Computed values

1. Zr3TaAl2C2 (P3m1): DFT-r2SCAN E_f -0.70 eV/atom
2. rhombohedral bismuth: BEEF-vdW density of electronic states g(E) within roughly 0.2 eV on either side of the Fermi level 0.108 states/eV per atom
3. Mg2Cd4AlGa (Amm2), SL with (m, n) = (1, 1): PET-OMAD-S (machine-learned potential) cell volume per atom 20.1 Å³/atom
4. Ba2Pt4InBi3 (P-4m2): r2SCAN+rVV10 ε2 at 0.5 eV excluding the intraband (Drude) term 56, ε2 at 0.75 eV excluding the intraband (Drude) term 39, ε2 at 1 eV excluding the intraband (Drude) term 25, ε2 at 1.25 eV excluding the intraband (Drude) term 21, ε2 at 1.5 eV excluding the intraband (Drude) term 18, ε2 at 2 eV excluding the intraband (Drude) term 15
5. Sb4MnSe8 (R-3m), +1.6% biaxial strain in the (0001) plane: DFT-r2SCAN density of electronic states g(E) within roughly 0.4 eV on either side of the Fermi level 0.410 states/eV per atom, DOS spin polarization near EF 11.36 %, highest spin magnetic moment among all atomic sites 4.265 Bohr magnetons, strain energy 3.407 meV atom⁻¹, average in-plane normal stress (+ tensile, − compressive) 1.323 GPa
6. SrVTeO6 (P312): r2SCAN and HSE06 maximum polar-mode LO frequency ωLO 729 cm⁻¹
7. BaPd5Sb3 (Cmcm): DFT-r2SCAN Pd–Sb nearest-neighbor distance 2.60 Å, Ba–Sb nearest-neighbor distance 3.59 Å
8. Ti5PtZn2 (P-4m2): DFT-r2SCAN cell volume per atom 15.6 Å³/atom
9. Ca3Ag3Zn (C2/m): DFT-r2SCAN mean Bader effective charge QB of Ca 1.36 e, mean Bader effective charge QB of Ag -1.23 e, mean Bader effective charge QB of Zn -0.38 e
10. MgCdPt2In2 (P-4m2), biaxially strained by +2% in the (001) plane: HSEsol calculated VBM–CBM gap 0.00 eV
11. Li3YAc2Se6 (C2/m): r2SCAN+rVV10 shifted to the HSE06 gap calculated absorption threshold measured from the band-gap energy 0.36 eV, direct-transition absorption onset at α = 10 × 10⁴ cm⁻¹ 3.27 eV, optical absorption coefficient for vertical transitions at a wavelength of 589 nm 0.00 per μm, ideal PCE at 0.5 μm absorber thickness (direct transitions only) 7.5 %
12. Sc6Ni5Ru (Cmmm), Ru-99 Mossbauer data: DFT-r2SCAN Ru isomer shift relative to Ru metal 0.11 mm/s, nuclear quadrupole coupling constant of ruthenium -0.07 mm/s, main component Vzz of the EFG tensor at Ru -0.92 ×10²¹ V/m², ηQ(Ru) 0.07
13. BiSb3Te6 (R-3m): r2SCAN+D4 mass density 6.60 g/cm3, decomposition energy (negative if stable) -4 meV atom⁻¹
14. rubidium lithium molybdate (RbLiMoO4) (Cc): DFT-r2SCAN elastic modulus c46 0.1 GPa
15. TaPd6Te (P4/mmm), neutral V_{Pd} (next to 8 Pd and 4 Te), 32-atom supercell, elemental reference states: SevenNet-l3i5 (machine-learned potential) formation energy 0.62 eV
16. Li3IrPd4Cd4In4 (P-43m): DFT-HSE06 calculated VBM–CBM gap 0.00 eV